barium thioaluminate (#125); the RPA on formation and cohesion (on PBEsol's orbitals); energy of formation from the elements within the RPA -1.76 eV per atom; RPA cohesive energy 4.46 eV per atom
Sc2Ir5AlB2 (#127); the RPA on formation and cohesion (on PBEsol's orbitals); energy of formation from the elements within the RPA -0.96 eV per atom
beta-NaFeO2-type magnesium silicon nitride; the RPA on formation and cohesion (on PBEsol's orbitals); energy of formation from the elements within the RPA -1.28 eV per atom; RPA cohesive energy 5.11 eV per atom
OsBe2 (#189); the RPA on formation and cohesion (on PBEsol's orbitals); energy of formation from the elements within the RPA -0.29 eV per atom; RPA cohesive energy 5.11 eV per atom
periclase (magnesium oxide); the RPA on formation and cohesion (on PBEsol's orbitals); energy of formation from the elements within the RPA -3.02 eV per atom; RPA cohesive energy 4.90 eV per atom [experimental value: formation enthalpy -602 kJ/mol (298 K), cohesive energy 1000 kJ/mol (enthalpy of atomization)]
La2Pt2Bi (#127); the RPA on formation and cohesion (on PBEsol's orbitals); energy of formation from the elements within the RPA -1.06 eV per atom
MgBe2Nb2S6 (Pm); the RPA on formation and cohesion (on PBEsol's orbitals); energy of formation from the elements within the RPA -1.34 eV per atom
sodium tetrafluoroaluminate (#63); the RPA on formation and cohesion (on PBEsol's orbitals); energy of formation from the elements within the RPA -3.53 eV per atom; RPA cohesive energy 4.63 eV per atom
IrAgIn4 (#140); the RPA on formation and cohesion (on PBEsol's orbitals) (remark: from fcc In); energy of formation from the elements within the RPA -0.12 eV per atom
Ruddlesden-Popper Ba2ZrO4 (#139); the RPA on formation and cohesion (on PBEsol's orbitals) (remark: from hcp Zr); energy of formation from the elements within the RPA -3.35 eV per atom